First-principles data

rhombohedral Pd3Pb2S2 [R-3m], electrons in the conduction band by r2SCAN + spin-orbit coupling (remark: The undoped crystal's own electrons and holes change the coefficient by 10 μV/K or more up to 10²⁰ per cm³ at 300 K, up to 10²¹ at 600 K and up to 10²¹ at 900 K, and the second set's often at heavier doping and lower temperature too. Those values hang on the overlap, and on giving electrons and holes the same relaxation time. r2SCAN can close a real gap) -> 600 K Seebeck coefficient when doped to 1e+18 carriers per cubic centimeter -32 μV/K, 600 K Seebeck coefficient when doped to 1e+19 carriers per cubic centimeter -33 μV/K, 600 K Seebeck coefficient when doped to 1e+20 carriers per cubic centimeter -36 μV/K, 600 K Seebeck coefficient when doped to 1e+21 carriers per cubic centimeter -54 μV/K
rhombohedral K3MnCrO8 [R3m], p-type carriers by HSE06 + spin-orbit coupling -> 600 K Seebeck coefficient when doped to 1e+18 carriers per cubic centimeter 770 μV/K, 600 K Seebeck coefficient when doped to 1e+19 carriers per cubic centimeter 572 μV/K, 600 K Seebeck coefficient when doped to 1e+20 carriers per cubic centimeter 376 μV/K, 600 K Seebeck coefficient when doped to 1e+21 carriers per cubic centimeter 194 μV/K
monoclinic Ge3Se2S [C2/m], p-type carriers by r2SCAN + spin-orbit coupling (remark: The undoped crystal's own electrons and holes change the coefficient by 10 μV/K or more up to 10¹⁸ per cm³ at 300 K, up to 10¹⁹ at 600 K and up to 10¹⁹ at 900 K, and the second set's often at heavier doping and lower temperature too. Those values hang on the overlap, and on giving electrons and holes the same relaxation time. r2SCAN can close a real gap. HSE06 gives these bands a gap of 0.15 eV) -> 600 K Seebeck coefficient when doped to 1e+18 carriers per cubic centimeter 62 μV/K, 600 K Seebeck coefficient when doped to 1e+19 carriers per cubic centimeter 118 μV/K, 600 K Seebeck coefficient when doped to 1e+20 carriers per cubic centimeter 83 μV/K
monoclinic Ba2TeO5 [C2/c], electrons in the conduction band by HSE06 + spin-orbit coupling -> 600 K Seebeck coefficient when doped to 1e+18 carriers per cubic centimeter -504 μV/K, 600 K Seebeck coefficient when doped to 1e+19 carriers per cubic centimeter -309 μV/K, 600 K Seebeck coefficient when doped to 1e+20 carriers per cubic centimeter -134 μV/K, 600 K Seebeck coefficient when doped to 1e+21 carriers per cubic centimeter -38 μV/K
C10H14CuIS2 [C2/m], holes by r2SCAN + spin-orbit coupling (remark: The holes are so heavy that they may hop rather than move in bands, which the calculation assumes) -> 600 K Seebeck coefficient when doped to 1e+18 carriers per cubic centimeter 731 μV/K, 600 K Seebeck coefficient when doped to 1e+19 carriers per cubic centimeter 532 μV/K, 600 K Seebeck coefficient when doped to 1e+20 carriers per cubic centimeter 333 μV/K, 600 K Seebeck coefficient when doped to 1e+21 carriers per cubic centimeter 125 μV/K
ZnPdF6 [R-3], holes by r2SCAN + spin-orbit coupling -> 600 K Seebeck coefficient when doped to 1e+18 carriers per cubic centimeter 821 μV/K, 600 K Seebeck coefficient when doped to 1e+19 carriers per cubic centimeter 623 μV/K, 600 K Seebeck coefficient when doped to 1e+20 carriers per cubic centimeter 425 μV/K, 600 K Seebeck coefficient when doped to 1e+21 carriers per cubic centimeter 227 μV/K
monoclinic SrV2O2F8 [C2/m], electrons in the conduction band by HSE06 + spin-orbit coupling (remark: The electrons are so heavy that they may hop rather than move in bands, which the calculation assumes) -> 600 K Seebeck coefficient when doped to 1e+18 carriers per cubic centimeter -837 μV/K, 600 K Seebeck coefficient when doped to 1e+19 carriers per cubic centimeter -638 μV/K, 600 K Seebeck coefficient when doped to 1e+20 carriers per cubic centimeter -440 μV/K, 600 K Seebeck coefficient when doped to 1e+21 carriers per cubic centimeter -240 μV/K
cubic CaTa2O6 [Pm-3], p-type carriers by r2SCAN + spin-orbit coupling -> 600 K Seebeck coefficient when doped to 1e+18 carriers per cubic centimeter 828 μV/K, 600 K Seebeck coefficient when doped to 1e+19 carriers per cubic centimeter 630 μV/K, 600 K Seebeck coefficient when doped to 1e+20 carriers per cubic centimeter 432 μV/K, 600 K Seebeck coefficient when doped to 1e+21 carriers per cubic centimeter 236 μV/K
monoclinic Sr2TaN3 [C2/c], p-type carriers by r2SCAN + spin-orbit coupling -> 600 K Seebeck coefficient when doped to 1e+18 carriers per cubic centimeter 752 μV/K, 600 K Seebeck coefficient when doped to 1e+19 carriers per cubic centimeter 554 μV/K, 600 K Seebeck coefficient when doped to 1e+20 carriers per cubic centimeter 356 μV/K, 600 K Seebeck coefficient when doped to 1e+21 carriers per cubic centimeter 163 μV/K
Al2Te5 [I4/m], electrons by r2SCAN + spin-orbit coupling -> 600 K Seebeck coefficient when doped to 1e+18 carriers per cubic centimeter -588 μV/K, 600 K Seebeck coefficient when doped to 1e+19 carriers per cubic centimeter -395 μV/K, 600 K Seebeck coefficient when doped to 1e+20 carriers per cubic centimeter -228 μV/K, 600 K Seebeck coefficient when doped to 1e+21 carriers per cubic centimeter -110 μV/K
cubic CaSnF6 [Fm-3m], p-type carriers by r2SCAN + spin-orbit coupling (remark: The holes are so heavy that they may hop rather than move in bands, which the calculation assumes) -> 600 K Seebeck coefficient when doped to 1e+18 carriers per cubic centimeter 878 μV/K, 600 K Seebeck coefficient when doped to 1e+19 carriers per cubic centimeter 680 μV/K, 600 K Seebeck coefficient when doped to 1e+20 carriers per cubic centimeter 482 μV/K, 600 K Seebeck coefficient when doped to 1e+21 carriers per cubic centimeter 282 μV/K
gamma-P3N5 [Imm2], electrons by r2SCAN + spin-orbit coupling -> 600 K Seebeck coefficient when doped to 1e+18 carriers per cubic centimeter -674 μV/K, 600 K Seebeck coefficient when doped to 1e+19 carriers per cubic centimeter -476 μV/K, 600 K Seebeck coefficient when doped to 1e+20 carriers per cubic centimeter -279 μV/K, 600 K Seebeck coefficient when doped to 1e+21 carriers per cubic centimeter -98 μV/K
rhombohedral HgAsP [R3m], electrons in the conduction band by HSE06 + spin-orbit coupling -> 600 K Seebeck coefficient when doped to 1e+18 carriers per cubic centimeter -523 μV/K, 600 K Seebeck coefficient when doped to 1e+19 carriers per cubic centimeter -336 μV/K, 600 K Seebeck coefficient when doped to 1e+20 carriers per cubic centimeter -181 μV/K, 600 K Seebeck coefficient when doped to 1e+21 carriers per cubic centimeter -66 μV/K
tetragonal SnSiSe4 [P-42c], electrons in the conduction band by r2SCAN + spin-orbit coupling (remark: The undoped crystal's own electrons and holes change the coefficient by 10 μV/K or more up to 10¹⁸ per cm³ at 900 K, and the second set's often at heavier doping and lower temperature too. Those values hang on the gap, and on giving electrons and holes the same relaxation time. r2SCAN usually makes a gap too narrow. HSE06 gives these bands a gap of 1.22 eV) -> 600 K Seebeck coefficient when doped to 1e+18 carriers per cubic centimeter -388 μV/K, 600 K Seebeck coefficient when doped to 1e+19 carriers per cubic centimeter -208 μV/K, 600 K Seebeck coefficient when doped to 1e+20 carriers per cubic centimeter -96 μV/K
shcherbinaite (V2O5), p-type carriers by HSE06 + spin-orbit coupling -> 600 K Seebeck coefficient when doped to 1e+18 carriers per cubic centimeter 785 μV/K, 600 K Seebeck coefficient when doped to 1e+19 carriers per cubic centimeter 587 μV/K, 600 K Seebeck coefficient when doped to 1e+20 carriers per cubic centimeter 389 μV/K, 600 K Seebeck coefficient when doped to 1e+21 carriers per cubic centimeter 201 μV/K
rhombohedral LaAg3S3 [R-3], p-type carriers by HSE06 + spin-orbit coupling -> 600 K Seebeck coefficient when doped to 1e+18 carriers per cubic centimeter 730 μV/K, 600 K Seebeck coefficient when doped to 1e+19 carriers per cubic centimeter 532 μV/K, 600 K Seebeck coefficient when doped to 1e+20 carriers per cubic centimeter 336 μV/K, 600 K Seebeck coefficient when doped to 1e+21 carriers per cubic centimeter 147 μV/K
rhombohedral SiAsTe3 [R-3], electrons in the conduction band by HSE06 + spin-orbit coupling -> 600 K Seebeck coefficient when doped to 1e+18 carriers per cubic centimeter -491 μV/K, 600 K Seebeck coefficient when doped to 1e+19 carriers per cubic centimeter -311 μV/K, 600 K Seebeck coefficient when doped to 1e+20 carriers per cubic centimeter -175 μV/K, 600 K Seebeck coefficient when doped to 1e+21 carriers per cubic centimeter -67 μV/K
Ag2Al2TeSe3 [C2], holes by HSE06 + spin-orbit coupling -> 600 K Seebeck coefficient when doped to 1e+18 carriers per cubic centimeter 653 μV/K, 600 K Seebeck coefficient when doped to 1e+19 carriers per cubic centimeter 456 μV/K, 600 K Seebeck coefficient when doped to 1e+20 carriers per cubic centimeter 275 μV/K, 600 K Seebeck coefficient when doped to 1e+21 carriers per cubic centimeter 130 μV/K
monoclinic LaYO2Se [P21/m], electrons in the conduction band by HSE06 + spin-orbit coupling -> 600 K Seebeck coefficient when doped to 1e+18 carriers per cubic centimeter -628 μV/K, 600 K Seebeck coefficient when doped to 1e+19 carriers per cubic centimeter -430 μV/K, 600 K Seebeck coefficient when doped to 1e+20 carriers per cubic centimeter -240 μV/K, 600 K Seebeck coefficient when doped to 1e+21 carriers per cubic centimeter -96 μV/K
Ba2SnS3F2 [Pnma], electrons by HSE06 + spin-orbit coupling -> 600 K Seebeck coefficient when doped to 1e+18 carriers per cubic centimeter -593 μV/K, 600 K Seebeck coefficient when doped to 1e+19 carriers per cubic centimeter -396 μV/K, 600 K Seebeck coefficient when doped to 1e+20 carriers per cubic centimeter -207 μV/K, 600 K Seebeck coefficient when doped to 1e+21 carriers per cubic centimeter -51 μV/K
tetragonal K3PdH5 [P4/mbm], electrons in the conduction band by r2SCAN + spin-orbit coupling -> 600 K Seebeck coefficient when doped to 1e+18 carriers per cubic centimeter -665 μV/K, 600 K Seebeck coefficient when doped to 1e+19 carriers per cubic centimeter -467 μV/K, 600 K Seebeck coefficient when doped to 1e+20 carriers per cubic centimeter -274 μV/K, 600 K Seebeck coefficient when doped to 1e+21 carriers per cubic centimeter -112 μV/K
triclinic LiAlMo2O8 [P-1], p-type carriers by r2SCAN + spin-orbit coupling (remark: The holes are so heavy that they may hop rather than move in bands, which the calculation assumes) -> 600 K Seebeck coefficient when doped to 1e+18 carriers per cubic centimeter 860 μV/K, 600 K Seebeck coefficient when doped to 1e+19 carriers per cubic centimeter 662 μV/K, 600 K Seebeck coefficient when doped to 1e+20 carriers per cubic centimeter 463 μV/K, 600 K Seebeck coefficient when doped to 1e+21 carriers per cubic centimeter 266 μV/K
YScF6 [Fm-3m], electrons by r2SCAN + spin-orbit coupling -> 600 K Seebeck coefficient when doped to 1e+18 carriers per cubic centimeter -826 μV/K, 600 K Seebeck coefficient when doped to 1e+19 carriers per cubic centimeter -628 μV/K, 600 K Seebeck coefficient when doped to 1e+20 carriers per cubic centimeter -430 μV/K, 600 K Seebeck coefficient when doped to 1e+21 carriers per cubic centimeter -231 μV/K
6R-CaSi2, electrons in the conduction band by HSE06 + spin-orbit coupling -> 600 K Seebeck coefficient when doped to 1e+18 carriers per cubic centimeter -21 μV/K, 600 K Seebeck coefficient when doped to 1e+19 carriers per cubic centimeter -21 μV/K, 600 K Seebeck coefficient when doped to 1e+20 carriers per cubic centimeter -20 μV/K, 600 K Seebeck coefficient when doped to 1e+21 carriers per cubic centimeter -15 μV/K